Simulation summary

DFT-HSE06 gives the barium-zirconium pair (Ba_{Hf}–Zr_{Hf}) in monoclinic HfO2 (remark: the host may rearrange around Ba_Hf–Zr_Hf(0); the host may rearrange around Ba_Hf(0)) an E_bind (isolated defects minus complex) for neutral defects of 0.04 eV.